crystal	symmetry	functional	result
FeIn2O4(OH)	P3m1, #156	r2SCAN+rVV10	theoretical density 6.01 g/cm^3; energy relative to competing phases 37 meV/atom; E_coh 4.68 eV per atom
Ti2B2C	R-3m, #166	DFT-r2SCAN	theoretical density 4.68 g/cm^3; energy relative to competing phases 9 meV/atom; E_coh 6.93 eV per atom; DOS at the Fermi level 0.10 per eV per atom